| compound | symmetry | theory | result |
|---|---|---|---|
| Ag₂CuSbTe₄ | I4̄2m | HISS | cell volume (16 atoms) 500.9 Å³; volume per atom 31.31 Å³ |
| CrB-type niobium monoboride | Cmcm | AM05 | cell volume 89.32 Å³; number of formula units Z 4; volume per atom 11.16 Å³ |
| HfFeSi₂ | Immm | r²SCAN | cell volume 670.1 Å³; number of formula units Z 12 |
| CsTlGeO₄ | P2₁/m | r²SCAN | cell volume (Z = 2) 256.2 Å³ |
| RbK₃V₂O₆ | P6₃/mcm | PBE+U | cell volume 351.4 Å³; number of atoms in the cell 24 |
| RbK₃V₂F₁₂ | P4̄m2 | PBE+U | cell volume 311.4 Å³; number of atoms in the cell 18 |
| Mg₃SiSe | P3m1 | r²SCAN | cell volume 110.9 Å³; number of formula units Z 1 |
| CoGe₃ | P4₂/mnm | SevenNet-l3i5 (machine-learned potential) | cell volume 274.6 Å³; number of formula units Z 4 |
| W2RuC | P-6m2 | r²SCAN | cell volume (Z = 1) 50.64 Å³ |
| boron monophosphide (BP) | P6̄m2 | GGA-PBE | cell volume 20.82 Å³; number of formula units Z 1 |
| HgCd₂Te₃ | Imm2 | r²SCAN | cell volume (12 atoms) 424.3 Å³; volume per atom 35.36 Å³ |
| MgCd₃O₄ | Amm2 | GGA-PBEsol | cell volume 252.1 Å³; number of formula units Z 2 |